Computed values

Formula, Symmetry, Method, Result
trigonal titanium sulfide (Ti2S), "P-3m1, #164", GGA-PBEsol, cell volume (3 atoms) 47.00 Å³; volume per atom 15.67 Å³
trigonal In6As5N, "P31m, #157", r²SCAN, cell volume (12 atoms) 309.8 Å³; volume per atom 25.82 Å³